Crystal	Space group	System	Theory	Remark	Defect formation energy ΔH<sub>D</sub>,q (q = 0, E<sub>F</sub> = E<sub>V</sub>) [eV]	Defect formation energy ΔH<sub>D</sub>,q (q = -1, E<sub>F</sub> = E<sub>V</sub>) [eV]	Defect formation energy ΔH<sub>D</sub>,q (q = -2, E<sub>F</sub> = E<sub>V</sub>) [eV]
Sr<sub>6</sub>YAlB<sub>6</sub>O<sub>18</sub>	R-3, No. 148	Co-on-Y substitution (Co<sub>Y</sub>), defect formation energy minimized over growth conditions	r²SCAN with HSE06 band edges	further charges may be stable	0.59	3.06	8.74